DFT results

At the r²SCAN level, scheelite zirconium orthogermanate shows a fixed-lattice dE_CBM/dT at 300 K of -0.25 meV/K, a ZPR_c at fixed lattice constants of -235 meV and a CBM renormalization at 300 K without thermal expansion of -271 meV.

According to r²SCAN, CdMg$_{2}$Te$_{3}$ [Cc] has a fixed-lattice dE_CBM/dT at 300 K of -0.29 meV/K, a ZPR_c at fixed lattice constants of -33 meV and a CBM renormalization at 300 K without thermal expansion of -103 meV.